Crystal; Symmetry; System; Method; Remark; Mean density of states in a window of roughly ±0.4 eV centred on EF [states/eV per atom]
Ti4Te5S3; Cm; on the lattice of Hf4Te5S3; r²SCAN+rVV10; doubtful: the average over energy may be far from the value at the Fermi level itself, and can even change the other way; 0.408
Ca4La2As3O2; I4/mmm; neutral H interstitial, 44-atom cell; MGGAC; doubtful; 0.188
SnGa₃Cu₄Sr₂; P-4m2; Pd_Cu defect (site 3 of 3), 6.25% Pd-doped; r2SCAN meta-GGA; -; 0.425
Pb₅Ge₄Si₇; Pm; sheared by +1.8% between the [010] and [001] axes; BLYP; -; 0.220